Computed values

La3NdTe4Cl4 in P-1 | DFT-PBEsol | volume per atom: 27.1 Å³ per atom
Ca2Pt4CuSb3 in P-4m2 | DFT-r2SCAN | DOS at EF: 0.39 per eV per atom
Pb2HgSnSe4 in P2/m | DFT-PBEsol | frequency of the lowest Γ-point optical mode (negative values denote imaginary frequencies): 28.58 1/cm
BaSrPuN3 in C2/c | DFT-r2SCAN | effective mass of electrons: 2.80 m_e
HgCd3Se4 in P-43m | r²SCAN+rVV10 | bandgap pressure coefficient αP: 36.0 meV/GPa | computed hydrostatic deformation potential of the gap (dE_g/dlnV): -1.94 eV | computed volume deformation potential of the minimum direct band gap: -1.94 eV | bulk modulus: 53.8 GPa
ZnGaAsS in R3m, As_S | r²SCAN with HSE06 band edges | (0/-) CTL above the VBM: 0.04 eV | (0/-) CTL below the CBM: 1.87 eV
Y2GeCl2 in P-3m1 | r²SCAN+rVV10 | enthalpy of formation: -1.96 eV atom⁻¹
CaBi2(O2)(PO4)2 in Fdd2 | DFT-r2SCAN | ΔE_hull: 125 meV atom⁻¹ | crystal binding energy relative to isolated atoms: 4.85 eV atom⁻¹ | theoretical density: 5.25 g/cm^3 | ΔHf (incl. SOC): -1.990 eV atom⁻¹
MnZn4Po5 in I-4 | r²SCAN+rVV10 | ΔE_hull: 14 meV atom⁻¹ | crystal binding energy relative to isolated atoms: 2.50 eV atom⁻¹ | theoretical density: 7.14 g/cm^3 | ΔHf (incl. SOC): -0.159 eV atom⁻¹
ScTi4Te8 in R-3m | r²SCAN+rVV10 | magnetic moment per atom: 0.00 Bohr magnetons per atom
Al3Sc(111) on LaOCl(001) (matlockite structure) | r²SCAN+rVV10 (remark: this method failed a lab check: a work of adhesion's change between two substrates) | interfacial work of separation: 0.33 J m-2 | min(W_sep, 2γ_metal): 0.33 J m-2 | wetting angle: 142 deg
Si (110) covered by La2TiO5 (100), lattice match 4 | r²SCAN+rVV10 | interfacial work of separation: 2.21 J m-2 | closest atomic contact across the interface: 1.69 Å | interfacial dipole: -2.86 eV
Y2Pd2Si3 in Cmcm | DFT-r2SCAN | unscreened free-carrier plasma energy ħω_p: 2.68 eV | minimum unscreened plasma energy over polarizations: 2.10 eV | lowest plasmon excitation energy: 16.03 eV | solar absorptivity of the opaque material: 49 % | VLT (10 nm film): 26 % | hyperbolic spectral bandwidth Δ(ħω): 0.00 eV
Na3ScNp2Se6 in C2/m | r²SCAN+rVV10 | principal EFG component Vzz at the Sc site: -0.27 ×10²¹ V/m² | quadrupole asymmetry parameter for scandium: 0.49 | magnitude of the Sc quadrupole coupling constant: 1.42 MHz | highest Sc NQR frequency: 0.296 MHz
Ca4H6BrCl in C2/m, -0.75% biaxial strain in the (010) plane | DFT (LDA) | computed band gap: 1.29 eV
Ge/Zn0.8125Cd0.1875S (substrate: ZnS0.75Te0.25(110)) | HSE06 + spin-orbit coupling | valence band lineup (Ge measured from Zn0.8125Cd0.1875S): 2.224 eV | computed energy gap of Ge: 0.567 eV | computed energy gap of Zn0.8125Cd0.1875S: 2.859 eV